compound, symmetry, system, theory, remark, result
monoclinic SrCaS₆, C2, electrons as charge carriers, r2SCAN + spin-orbit coupling, -, thermopower at 300 K for a doping level of 1e+18 cm⁻³ -502 uV/K; thermopower at 300 K for a doping level of 1e+19 cm⁻³ -309 uV/K; thermopower at 300 K for a doping level of 1e+20 cm⁻³ -155 uV/K; thermopower at 300 K for a doping level of 1e+21 cm⁻³ -70 uV/K
a-In₂₆.₁Zn₁₀.₁Al₃.₈Ga₂.₁O₅₈, -, -, r2SCAN+rVV10, a learned potential made the glass, mass density (ρ) 6.331 g/cc; elastic modulus 108.467 GPa; average cation coordination number 5.127; mean bond length ⟨d⟩ 2.083 angstrom; energy of formation -1.879 eV/atom